DFT results

compound, space group, experimental value, method, result
SrAgF4, C2/m, -, r2SCAN, maximum local spin magnetic moment μ_spin within a sphere 0.58 μ_B
LaCo2In5, Immm, -, r2SCAN, maximum local spin magnetic moment μ_spin within a sphere 1.33 μ_B
FePd12In3, P4/mmm, -, r2SCAN, maximum local spin magnetic moment μ_spin within a sphere 3.56 μ_B
C4H4MnN8O2, P2_1/c, -, r2SCAN+rVV10, maximum local spin magnetic moment μ_spin within a sphere 3.99 μ_B; energy change from the most favourable altermagnetic order to the most favourable competing order -16 meV per magnetic atom
LaMnAl4, Pmma, -, r2SCAN, maximum local spin magnetic moment μ_spin within a sphere 2.42 μ_B
Ba4Ru3OsO12, R-3m, -, r2SCAN, maximum local spin magnetic moment μ_spin within a sphere 1.01 μ_B
AgMg3Cl8, C2/m, -, r2SCAN+rVV10, maximum local spin magnetic moment μ_spin within a sphere 0.38 μ_B
trirutile FeTa2O6, -, ordered moment 4.08 μB (for Fe), r2SCAN+U, maximum local spin magnetic moment μ_spin within a sphere 3.49 μ_B; energy change from the most favourable altermagnetic order to the most favourable competing order -4.1 meV per magnetic atom